First-principles data

compound & space group & case & method & result \\
\hline
delafossite InCuO₂ & - & inner-shell 1s electrons of O atoms, reference: IrO2, in space group 136 & r²SCAN & electron binding energy with the valence band edge Ev taken as zero 530.04 eV; core-electron binding energy shift (ΔCEBE) 0.04 eV; initial-state component of the XPS chemical shift -1.19 eV; core-hole screening contribution to the binding energy shift 1.23 eV \\
SrSnO3 & Imma & Sn 3d5/2 core level & HSE06 & electron binding energy with the valence band edge Ev taken as zero 480.83 eV \\